[DFT (r2SCAN)] PbCu(HF2)F4 [P-1]: me* = 1.90 m_0
[r2SCAN+U and HSE06] BaMnIrO6 [P312]: elastic stiffness C11 = 200 GPa, elastic stiffness C12 = 97.5 GPa, elastic stiffness C13 = 62.5 GPa, elastic stiffness C33 = 122 GPa, elastic stiffness C44 = 35.8 GPa, elastic stiffness C15 = -15.9 GPa
[r2SCAN+U shifted to the HSE06 gap] SrMg14MnO16 [Pmmm]: energy at which direct absorption first reaches 1 per micrometre = 4.96 eV, calculated absorption onset relative to the band gap = 1.94 eV, energy at which direct absorption first reaches 10 per micrometre = 5.98 eV, direct-transition absorption coefficient α(589 nm) = 0.00 per μm, ideal solar conversion efficiency of a 0.5 micron thick PV cell without phonon-assisted absorption = 0.2 %
[DFT (r2SCAN)] rocksalt yttrium bismuthide: resistivity temperature coefficient α at room temperature = 0.35 % per K, volume resistivity at 77 K = 4.8 μΩ·cm, resistivity of a 8 nm nanowire along the most favorable of the three axes at room temperature = 99 μΩ·cm, current-weighted average electron MFP ⟨ℓ⟩ at room temperature = 32 nm, Drude relaxation time at room temperature = 43 fs, electronic contribution to the thermal conductivity at room temperature (Wiedemann–Franz law) = 28 W/m-K